Simulation summary

Task: estimate the r²SCAN+rVV10 result for Hf3TiC2Cl4 (P3m1).
Answer: calculated Eg 0.0 eV

Q: What does r²SCAN give for YNbB4 (P6/mmm, hexagonal)?
A: The calculated Eg is 0.0 eV.